Calculated properties

| Formula | Space group | System | Theory | Remark | Formation energy [eV per atom] | lab value |
|---|---|---|---|---|---|---|
| W3VNi4O16 | P2 | - | DFT-r2SCAN | - | -1.94 | - |
| ordered LiInTe1.5Se0.5 | C2 | - | r2SCAN+rVV10 | - | -0.81 | - |
| L21 AlRu2Ta | - | - | BEEF-vdW | - | -0.74 | - |
| Ru3YbB2 | P6/mmm | - | DFT-r2SCAN | doubtful: two programs disagree under PBEsol | -0.43 | - |
| Cu2Ni | P-3m1 | - | r2SCAN+rVV10 | - | 0.02 | - |
| AlZnAg6 | P-6m2 | - | DFT-r2SCAN | - | -0.02 | - |
| Mo4Nb4Ta3 | C2/m | - | DFT-r2SCAN | - | -0.08 | - |
| Ta0.238Nb0.762Te2 | C2/m | configurationally random alloy | r2SCAN+rVV10 | - | -0.52 | - |
| Ru2LaPN | Cmcm | - | DFT-r2SCAN | - | -0.90 | - |
| Co9MoV2 | P-3m1 | - | SevenNet-l3i5 (machine-learned potential) | - | -0.15 | - |
| Cu3Co2Y | Pmma | - | DFT-r2SCAN | - | -0.01 | - |
| ordered Ba0.5Ca0.5NiSi | P4mm | - | MACE-MPA-0 (machine-learned potential) | doubtful: it relaxed to a cell whose proportions differ from the given one's by over 8% | -0.50 | - |
| Zn2Gd2O5 | Pm | - | DFT-r2SCAN | - | -2.74 | - |
| Ca2Sr2NaB3N6 | Fmmm | - | DFT-r2SCAN | - | -1.27 | - |
| RhPdCuIn | F-43m | - | DFT-r2SCAN | - | -0.35 | - |
| AlSr2BaO | P4/mmm | - | r2SCAN+rVV10 | - | -1.27 | - |
| Li2MgCl4 | Cmmm | - | PBEsol+D3(BJ) | doubtful: it includes the strain energy of another functional's geometry | -1.99 | - |
| defect chalcopyrite mercury indium selenide | - | - | HSE06+D3 | - | -0.56 | - |
| W2Mn6O9 | P-31m | - | r2SCAN+U | - | -1.80 | - |
| ordered Mg0.5Cd0.25Zn0.25Se | I-42m | - | MACE-MPA-0 (machine-learned potential) | - | -0.96 | - |
| zinc-blende InAs | F-43m | - | HSEsol | - | -0.34 | formation enthalpy = -58.6 kJ/mol (298 K) |
| Sr2RhCu3Ge4 | P-4m2 | - | DFT-r2SCAN | - | -0.44 | - |
| PdCo4Mn | P3m1 | - | DFT-r2SCAN | doubtful | 0.05 | - |
| CdI2-type germanium diiodide | - | - | r2SCAN+D3 | - | -0.30 | formation enthalpy = -88.002 kJ/mol (298 K) |